DFT results

Formula	Symmetry	Theory	Energy above the ground-state hull [meV atom⁻¹]	ρ [g/cc]	E_form (SOC) [eV/atom]
Rb2PoAt6	I4/m, no. 87	r²SCAN+rVV10	0.0	6.49	-0.670